DFT results

At the a relaxation time of 10 fs in r2SCAN with spin-orbit coupling level, Tl2SeCl6 (space group Fm-3m) (temperature: 600, doping: 21) shows a maximum n-type power factor at 600 K (τ = 10 fs) of 30.8 μW/(cm K²) and a maximum p-type power factor at 600 K (τ = 10 fs) of 28.0 μW/(cm K²).

According to a relaxation time of 10 fs in r2SCAN with spin-orbit coupling, TiSe3 (space group Pmmn) (temperature: 600, doping: 21) has a maximum n-type power factor at 600 K (τ = 10 fs) of 81.2 μW/(cm K²) and a maximum p-type power factor at 600 K (τ = 10 fs) of 13.2 μW/(cm K²).

According to a relaxation time of 10 fs in r2SCAN with spin-orbit coupling, KNbCl6 (space group I-4) (temperature: 600, doping: 21) has a maximum n-type power factor at 600 K (τ = 10 fs) of 25.4 μW/(cm K²) and a maximum p-type power factor at 600 K (τ = 10 fs) of 21.5 μW/(cm K²).